In8O8Pt (space group Fm-3m, #225), at 600 kelvin | DFT (r2SCAN) | frequency below which heat is carried in 100 nm grains (50%): 58 cm-1 | frequency below which heat is carried in 100 nm grains (90%): 133 cm-1
CuHfPdSc (space group F-43m, #216) | DFT (r2SCAN) | reflectance (450 nm): 28 % | reflectance (550 nm): 36 % | reflectance (633 nm): 55 % | reflectance (650 nm): 57 %